DFT results

Y₅Rh₄Pd (P4/mmm) by r2SCAN → L* 73, colour parameter a* 8, CIELAB b* (+ yellow, − blue) 13, C*ab 15
CaPd₃Si₂ (Imma) by r2SCAN → L* 72, colour parameter a* -5, CIELAB b* (+ yellow, − blue) -1, C*ab 5
CsCl-type ThBi by r2SCAN+rVV10 → L* 78, colour parameter a* -1, CIELAB b* (+ yellow, − blue) -5, C*ab 5
CaPd₄In₆ (P-6m2) by r2SCAN → L* 87, colour parameter a* -2, CIELAB b* (+ yellow, − blue) 12, C*ab 12
La₂AlSi₃ (Imm2) by r2SCAN → L* 76, colour parameter a* 2, CIELAB b* (+ yellow, − blue) 5, C*ab 5
Sr2RhCu (Amm2) by r2SCAN → L* 74, colour parameter a* 2, CIELAB b* (+ yellow, − blue) 2, C*ab 3
K₂Pd₃Ag (R-3m) by r2SCAN → L* 77, colour parameter a* 0.00, CIELAB b* (+ yellow, − blue) 4, C*ab 4
NiPd₂Zn₄ (I4/mmm) by r2SCAN → L* 84, colour parameter a* -2, CIELAB b* (+ yellow, − blue) 13, C*ab 13
Cu₆TiVSe₈ (P-4m2) by r2SCAN → L* 60, colour parameter a* 8, CIELAB b* (+ yellow, − blue) -5, C*ab 9
Ca₃Ga₁₁ (Immm) by r2SCAN → L* 84, colour parameter a* 0.00, CIELAB b* (+ yellow, − blue) -2, C*ab 2
YAu₂Sb (R3m) by r2SCAN → L* 78, colour parameter a* -2, CIELAB b* (+ yellow, − blue) 4, C*ab 5
Pt4GaAl (Cmcm) by r2SCAN → L* 80, colour parameter a* 0.00, CIELAB b* (+ yellow, − blue) 0.00, C*ab 1
LiPd3Ga (Cmcm) by r2SCAN → L* 79, colour parameter a* 3, CIELAB b* (+ yellow, − blue) 4, C*ab 5
Ni₃Sb₂Se₂ (C2/m) by r2SCAN → L* 78, colour parameter a* -1, CIELAB b* (+ yellow, − blue) 4, C*ab 4
Hf₂CuGe (P2₁/m) by r2SCAN → L* 72, colour parameter a* -1, CIELAB b* (+ yellow, − blue) 10, C*ab 11
V₂CrSi (Ama2) by r2SCAN → L* 83, colour parameter a* 0.00, CIELAB b* (+ yellow, − blue) 0.00, C*ab 0.00